Computed values

Compound & Symmetry & Case & Theory & Result \\
\hline
zinc-blende GaAs & No. 216 & pair made of an As-on-Ga antisite defect and a substitutional C impurity at the As site (AsGa–CAs) & hybrid DFT (HSE06) & binding energy (positive if they attract) (As_Ga(+2) + C_As(-1) → As_Ga–C_As(+1)) 0.52 eV; binding energy (positive if they attract) (As_Ga(+1) + C_As(-1) → As_Ga–C_As(0)) 0.26 eV; binding energy (positive if they attract) (As_Ga(0) + C_As(-1) → As_Ga–C_As(-1)) 0.06 eV \\
beta-Ga$_2$O$_3$ & - & pair made of a substitutional Be impurity at the Ga site and a substitutional Mg impurity at the Ga site (BeGa–MgGa) & hybrid DFT (HSE06) & binding energy (positive if they attract) (Fermi level at mid-gap) -0.37 eV; binding energy (positive if they attract) (Fermi level at the conduction band's bottom) -0.37 eV; binding energy (positive if they attract) (between neutral defects) 0.70 eV \\